Calculated properties

| Formula | Space group | Functional | Reflectance (450 nm) [%] | Reflectance (550 nm) [%] | Reflectance (633 nm) [%] | Reflectance (650 nm) [%] |
|---|---|---|---|---|---|---|
| trigonal CuSb2 | P-3m1, trigonal | r2SCAN+rVV10 | 76 | 80 | 80 | 80 |